Calculated properties

| Crystal | Space group | Method | Effective hole mass m_h* along the direction of smallest mass [mₑ] | Hole effective mass in the heaviest direction [mₑ] | Vertical energy spacing from the valence band edge to the next band below [eV] | Smallest splitting between the lowest and next conduction bands near the conduction band minimum [eV] | Minimum energy spacing between the highest and second-highest valence bands near the band edge [eV] |
|---|---|---|---|---|---|---|---|
| β-lutetium pyrosilicate | - | a calculation of effective masses (r2SCAN on HSE06's structure, without spin-orbit coupling) | 2.18 | 6.44 | 0.25 | 1.48 | 0.08 |
| rhombohedral LAO | R-3c, rhombohedral | a calculation of effective masses (r2SCAN on HSE06's structure, without spin-orbit coupling) | 1.46 | 2.05 | 0.92 | 0.00 | 0.01 |